potassium lanthanum oxide KLaO₂ (R-3m), free holes
functional: HSE06+SOC
Seebeck coefficient at 300 K (doping 1e+18 per cm³): 700 μV/K
Seebeck coefficient at 300 K (doping 1e+19 per cm³): 502 μV/K
Seebeck coefficient at 300 K (doping 1e+20 per cm³): 310 μV/K
Seebeck coefficient at 300 K (doping 1e+21 per cm³): 151 μV/K

Sc₀.₆₅In₀.₃₅NbO₄ (P2/c), random mixed crystal
functional: r2SCAN
mean nearest neighbour distances (Sc–O): 2.12 Å
mean nearest neighbour distances (In–O): 2.17 Å

strontium nickel silicide Sr₂NiSi (Amm2)
functional: r2SCAN
field gradient Vzz (Ni): -5.35 ×10²¹ V/m²
field gradient's asymmetry (Ni): 0.40
quadrupole coupling size (Ni): 21.0 MHz
highest NQR line (Ni): 10.8 MHz
field gradient Vzz (Si): -4.85 ×10²¹ V/m²
field gradient's asymmetry (Si): 0.17

cesium lithium lead chloride CsLi₃Pb₄Cl₁₂ (Im-3)
functional: r2SCAN+rVV10
field gradient's asymmetry (Pb): 0.00
field gradient Vzz (Cl): 6.08 ×10²¹ V/m²
field gradient's asymmetry (Cl): 0.98
quadrupole coupling size (Cl): 12.0 MHz
highest NQR line (Cl): 6.91 MHz

HgCdO2 (C2/m), O vacancy
functional: HSE06
remark: further charges may be stable; The perfect crystal gains by a distortion that a defect or a carrier set off in another calculation, so it is probably unstable at 0 K, and these numbers are for the undistorted form
emission width at 300 K (electron capture at charge +1): 0.35 eV

calcium neptunium oxide Ca₂NpO₄ (Pbam)
functional: r2SCAN
energy above hull: 28 meV/atom
cohesive energy: 6.23 eV/atom
density: 6.26 g/cm³
formation energy with spin-orbit coupling: -3.394 eV/atom

RbC₄N₅ (P2₁/c), free holes
functional: HSE06+SOC
remark: The holes are so heavy that they may hop rather than move in bands, which the calculation assumes
Seebeck coefficient at 300 K (doping 1e+18 per cm³): 733 μV/K
Seebeck coefficient at 300 K (doping 1e+19 per cm³): 534 μV/K
Seebeck coefficient at 300 K (doping 1e+20 per cm³): 336 μV/K
Seebeck coefficient at 300 K (doping 1e+21 per cm³): 135 μV/K

Y2NiAlSi (Imm2)
functional: r2SCAN
interband ε2 (3 eV): 12
interband ε2 (5 eV): 7.5

NbP(001) on ZnF₂(100)
functional: r2SCAN+rVV10
shortest distance across: 2.10 Å

MgCdSSe (P3m1), +2% biaxial strain in the (0001) plane
functional: PET-MAD-S 1.6+D3(BJ) (machine-learned potential)
energy relative to the unstrained cell: 5.246 meV/atom
mean in-plane stress, positive in tension: 1.635 GPa

C₁₉H₁₁Cl₂CuN₃OS₂ (P-1)
functional: r2SCAN+rVV10
formation energy: -0.1 eV per atom

neodymium oxyhydride (P4/nmm), evaluated at temperature T = 300 K
functional: r2SCAN
lattice thermal conductivity within one 100 nm grain (a): 7.1 W/(m K)
lattice thermal conductivity within one 100 nm grain (b): 7.1 W/(m K)
lattice thermal conductivity within one 100 nm grain (c): 5.8 W/(m K)